non-crystalline O-In-Ga-Zn (14.3 at.% In, 14.3 at.% Ga and 14.3 at.% Zn, balance O), tin incorporated on the indium site (SnIn), mean over sites, Fermi level at the valence band's top, against grey Sn and tetragonal In / DFT-r2SCAN (remark: the same calculation in HSE06 failed its lab check; a learned potential made the glass; only 2 of 6 sites gave a value) / formation energy in charge state 0: 1.32 eV